Calculated properties

W7Te12S14 (P3)
functional: r2SCAN+rVV10
formation energy: -0.53 eV/atom

Sr2CuNiN2 (P2_1/m), double counting: following, bands: pbesol, kelvin: 600
functional: PBEsol+DMFT at 600 K, paramagnetic
paramagnet's gap by DMFT: 0.0 eV
mass enhancement by DMFT: 1.42
electronic heat capacity coefficient γ by DMFT, per formula unit: 10.0 mJ/(mol K²)
lasting local moment by DMFT: 0.22 μB
instantaneous local moment by DMFT: 1.013 μB

Heusler ScPd2Pb
functional: DFT (r2SCAN)
colour CIELAB (L*): 70
colour CIELAB (a*): 11
colour CIELAB (b*): 5
colour CIELAB (C*): 12

TaW3Mo3Al (R3), on the lattice of TaNb3Mo3Al
functional: DFT (r2SCAN)
density of states within about 0.2 eV of the Fermi level: 0.798 states/eV per atom

Cu2ZnSiTeS3 (Cm)
functional: Boltzmann equation in r2SCAN
share of the lattice thermal conductivity that is tunnelling between modes in r2SCAN at 300 K: 1.70 %
ratio of the best direction's lattice thermal conductivity to the worst's at 300 K by the Boltzmann equation in r2SCAN: 1.27
lattice thermal conductivity in its worst direction at 300 K by the Boltzmann equation in r2SCAN: 5.11 W/(m K)
mean width of the phonons, as a share of their frequency, in r2SCAN at 300 K: 2.9 %
mean lattice thermal conductivity at 300 K by the Boltzmann equation in r2SCAN: 5.65 W/(m K)

KP (P2_12_12_1), Vac(P)^× center, site 4a at 0.09 0.58 0.53, P-rich
functional: r2SCAN+rVV10
formation energy: 1.72 eV

Ca2NiPd3Sn4 (P-4m2)
functional: DFT (r2SCAN)
reflectance (450 nm): 49 %
reflectance (550 nm): 59 %
reflectance (633 nm): 66 %
reflectance (650 nm): 68 %

Cs2UAs2S6 (C2/m)
functional: r2SCAN+rVV10
field gradient Vzz (Cs): -3.53 ×10²¹ V/m²
field gradient's asymmetry (Cs): 0.24
quadrupole coupling size (Cs): 0.293 MHz
highest NQR line (Cs): 0.062 MHz
field gradient Vzz (U): 4.93 ×10²¹ V/m²
field gradient's asymmetry (U): 0.70